ScHfRuIr intermetallic (F-43m, No. 216)
functional: DFT (r2SCAN)
shear elastic modulus: 98.5 GPa
modulus of elasticity: 253 GPa
Poisson's ratio: 0.28
volumetric mass density: 12.8 g/cm^3
bulk modulus: 195 GPa
universal anisotropy index A^U: 0.07

KTl3Br6 (P21/c)
functional: r2SCAN+rVV10
ΔHf: -1.0 eV atom⁻¹

YMg2Pt4Al (R-3m)
functional: DFT (r2SCAN)
bare plasma frequency ωpl: 5.39 eV
√⟨v_F²⟩: 7.23 ×10⁵ m/s
interconnect figure of merit ρλ: 13.3 ×10⁻¹⁶ Ω m²
minimum unscreened plasma frequency: 4.44 eV
ωp,max: 5.81 eV
ρλ along the most favorable axis: 11.7 ×10⁻¹⁶ Ω m²

lithium yttrium sulfide LiY4S5 (I4/m, No. 87)
functional: DFT (r2SCAN)
Y 4d PDOS at EF (states/eV/Y atom): 0.61
S 3p PDOS at EF (states/eV/S atom): 0.057

CuAlS2 (copper aluminium disulphide) (P4_2/m, No. 84)
functional: PET-MAD-S 1.6 (machine-learned potential)
polycrystalline shear modulus in the Voigt-Reuss-Hill approximation: 7.48 GPa
Young's modulus (Voigt–Reuss–Hill average): 19.03 GPa
c11: 22.19 GPa
c12: 5.76 GPa
c13: 3.76 GPa
c33: 65.96 GPa

NbCoGa2 intermetallic (P4/mmm, No. 123)
functional: PET-OMat-S (machine-learned potential)
bulk modulus B: 152 GPa

SnSe (100) (Pnma)/rhombohedral LaCuO2 (11-20)
functional: r2SCAN+rVV10 with HSE06 band edges
VBO (SnSe − LaCuO2): 1.21 eV
CBO (SnSe − LaCuO2): -1.62 eV

rubidium zirconium oxide Rb2Zr6O13 (C2/m, No. 12)
functional: DFT (r2SCAN)
average Bader charge of Rb: 0.87 e
average Bader charge of Zr: 2.64 e
average Bader charge of O: -1.35 e

Ba3Al intermetallic (Cmcm, No. 63)
functional: DFT (r2SCAN)
bare plasma frequency ωpl: 1.15 eV
√⟨v_F²⟩: 1.92 ×10⁵ m/s
interconnect figure of merit ρλ: 76.2 ×10⁻¹⁶ Ω m²
minimum unscreened plasma frequency: 0.89 eV
ωp,max: 1.45 eV
ρλ along the most favorable axis: 53.2 ×10⁻¹⁶ Ω m²

Pm-3m YMg(111) on P63/mmc MoTe2(0001)
functional: r2SCAN+rVV10
minimum distance across the interface d_min: 3.01 Å
interface dipole potential: -1.47 eV

BiLa4Sb2P (P2/m, No. 10)
functional: r2SCAN+rVV10
La 5d orbital occupancy per atom: 1.9
La 4f orbital occupancy per atom: 0.2
La 4f-band center vs. EF (occupied states): -1.19 eV
Bi 6s orbital occupancy per atom: 1.5
Bi 6s-band center vs. EF (occupied states): -10.19 eV
Bi 6p orbital occupancy per atom: 3.7

IrTe2Br (R3m, No. 160)
functional: r2SCAN+rVV10
V/N: 30 A^3/atom

cesium gadolinium zinc telluride CsGdZnTe3 (Cmcm, No. 63)
functional: r2SCAN+rVV10 and PBEsol
frequency of the strongest IR mode: 107 1/cm
highest infrared intensity among the vibrational modes: 233 km/mol
total infrared absorption intensity: 795 km/mol
highest polar LO phonon frequency: 194 1/cm

rubidium copper tantalum selenide Rb2CuTaSe4 (Fddd, No. 70)
functional: r2SCAN+rVV10 shifted to the HSE06 gap
optical absorption edge at 1 μm⁻¹ (direct transitions only): 3.14 eV
theoretical optical absorption onset relative to Eg: 0.22 eV
optical absorption edge at 10 μm⁻¹ (direct transitions only): 3.37 eV
589 nm absorption coefficient due to k-conserving transitions: 0.00 per μm
ideal solar cell efficiency for a 0.5 μm thick absorber with direct absorption only: 3.0 %

Tl2TeSe2 (C2/c, No. 15)
functional: r2SCAN+rVV10
Tl 6s orbital occupancy per atom: 1.8
occupied Tl 6s band center relative to the valence band maximum: -4.83 eV
Tl 6p orbital occupancy per atom: 1.1
Te 5s orbital occupancy per atom: 1.8
occupied Te 5s band center relative to the valence band maximum: -10.46 eV
Te 5p orbital occupancy per atom: 4.0

Zn7P10 (Fdd2)
functional: r2SCAN with spin–orbit coupling
spin splitting ΔEVB: 0.00 meV
conduction-electron spin splitting: 0.00 meV

cesium mercury arsenide Cs4HgAs2 (R-3m, No. 166)
functional: r2SCAN+rVV10
energy above the ground-state hull: 0.0 meV/atom
atomisation energy per atom: 2.00 eV atom⁻¹
volumetric mass density: 4.52 g/cm^3
SOC-corrected formation energy: -0.591 eV atom⁻¹

rubidium technetium fluoride RbTcF6 (Fm-3m, No. 225), (110) plane strained biaxially by +1%
functional: PET-OMat-S (machine-learned potential)
strain-induced change in total energy: 0.337 meV/atom
avg. in-plane stress (+ = tension): 0.179 GPa

MAX-phase GaTi2N
functional: vdW-DF-cx
isotropic shear modulus: 116 GPa
isotropic modulus of elasticity E: 284 GPa
isotropic Poisson ratio ν: 0.221
c11: 318 GPa
c12: 85.6 GPa
c13: 107 GPa

W3Hf2CN4 (P3m1, No. 156)
functional: DFT (PBEsol)
theoretical band gap: 0.0 eV

DySI (Pmmn, No. 59)
functional: r2SCAN+rVV10
Dy RMS displacement per axis at 298 K: 0.107 Å
S RMS displacement per axis at 298 K: 0.109 Å
I RMS displacement per axis at 298 K: 0.165 Å

GaCs2H3P4O14 (P2_1/c, No. 14)
functional: DFT (r2SCAN)
elastic stiffness C11: 69.6 GPa
elastic stiffness C12: 16.2 GPa
elastic stiffness C13: 15.2 GPa
elastic stiffness C22: 61.6 GPa
elastic stiffness C23: 25.3 GPa
elastic stiffness C33: 38.3 GPa

YMg5Ag intermetallic (Cmcm, No. 63)
functional: DFT (r2SCAN)
bulk modulus B: 48 GPa

ZrZn7 intermetallic (P4/mmm, No. 123)
functional: DFT (r2SCAN)
reflection dip wavelength λ_dip: 570 nm
reflectivity at the dip wavelength: 59 %

GeBr2 (germanium(II) bromide) (Cmce, No. 64)
functional: r2SCAN+rVV10
principal EFG component Vzz at the Ge site: 0.63 ×10²¹ V/m²
η of the EFG at Ge: 0.08
Ge quadrupolar coupling magnitude: 3.01 MHz
max. NQR freq. (Ge): 0.501 MHz
principal EFG component Vzz at the Br site: 0.64 ×10²¹ V/m²
η of the EFG at Br: 0.88

C13H8Cu2N2O5 (C2/c, No. 15)
functional: r2SCAN+rVV10
principal EFG component Vzz at the N site: -6.44 ×10²¹ V/m²
η of the EFG at N: 0.18
N quadrupolar coupling magnitude: 3.18 MHz
max. NQR freq. (N): 2.53 MHz
principal EFG component Vzz at the Cu site: 6.71 ×10²¹ V/m²
η of the EFG at Cu: 0.25

Ba2Mg3Ga2 intermetallic (C2/m, No. 12)
functional: DFT (r2SCAN)
elastic stiffness C46: 10.7 GPa

PtTeSe4 (C2/m, No. 12)
functional: rVV10
density of states within about 0.4 eV of the Fermi energy: 0.390 states/eV per atom

barium iron cadmium arsenide Ba2Fe3CdAs4 (P4/nmm, No. 129)
functional: anisotropic Eliashberg theory in PBEsol
Tc obtained by solving the anisotropic Eliashberg equations: 0.0 K

NiCo3Mo2Nb2Si4 (P1, No. 1)
functional: DFT (r2SCAN)
average energy of a set of vacancies: 2.09 eV

Ca8Mg5Zn (Cmmm), at 2 GPa
functional: DFT (r2SCAN)
longest Zn bond length in the first coordination shell: 3.221 Å
(V − V0)/V0: -6.865 %

CoPd4Ag intermetallic (P4/mmm, No. 123)
functional: DFT (r2SCAN)
average Bader charge of Co: 0.51 e
average Bader charge of Pd: -0.16 e
average Bader charge of Ag: 0.13 e